Cs2AgF4 (space group Cmce) / optB88-vdW (remark: in its own antiferromagnetic order) / net moment: 0.00 μB/formula unit
ZrTi2SnC (space group P4/mmm, tetragonal) / r²SCAN / magnetic moment: 0.00 μB per formula unit
Co3(AsO4)2 (space group P21/c, monoclinic) / r2SCAN+U (remark: the magnetic order is undecided) / total spin moment per formula unit: 3.00 μB
Y3Mn5Fe (space group P1) / r²SCAN / total magnetization per formula unit: 2.17 μB